First-principles data

Y2Zn6Ge3 [#189]; r2SCAN; Y 4d orbital occupancy per atom: 2.4; centre of gravity of the occupied Y 4d states with respect to the Fermi energy: -2.92 eV; Zn 3d orbital occupancy per atom: 10; centre of gravity of the occupied Zn 3d states with respect to the Fermi energy: -8.13 eV; Ge 4s orbital occupancy per atom: 1.5; centre of gravity of the occupied Ge 4s states with respect to the Fermi energy: -9.54 eV
C8H7N3O2 [P-1]; r²SCAN+rVV10 shifted to the HSE06 gap; static refractive index n(0): 1.81; high-frequency dielectric constant ε_∞: 3.26; refractive index at a wavelength of 589 nm: 1.88; Δn (long-wavelength limit): 0.580; Δn at 589 nm: 0.696; V-number: 14
TiAgAu [#129]; r2SCAN; ε_1 at 633 nm: -9.6; ε_2 at 633 nm: 23
CeCoGe2 [Cmcm]; r2SCAN; bulk modulus K: 88 GPa
PrFe4P12 [Im-3]; LAK; enthalpy of formation: -0.29 eV per atom
Y5Ir2In4 [#55]; r2SCAN; rigidity modulus: 40.4 GPa; E-modulus: 103 GPa; Poisson ratio (ν): 0.28; D_calc: 8.05 g cm⁻³; bulk modulus: 76.8 GPa; universal elastic anisotropy (A_U): 0.30
Cd4SeS3 [#31], hydrogen interstitial (H_i), in the growth that favours it most; r²SCAN+rVV10 with HSE06 band edges; defect formation energy at mid-gap: 1.32 eV
Ni5GeB2 [#140]; r2SCAN; reflectance at 450 nm: 42 %; reflectance at 550 nm: 55 %; reflectance at 633 nm: 58 %; reflectance at 650 nm: 59 %